First-principles data

At the PBEsol+D3 level, Cu at the Zn position (Cu<sub>Zn</sub>) in anti-bixbyite zinc nitride (site fraction 1/24) (remark: doubtful: it includes the strain energy of another functional's geometry) shows a ΔE<sub>sub</sub> of 1.78 eV. According to r2SCAN+rVV10, Ga substituting for Pb in PbZrO3 (Imma) (1 in 8) has a ΔE<sub>sub</sub> of 1.88 eV.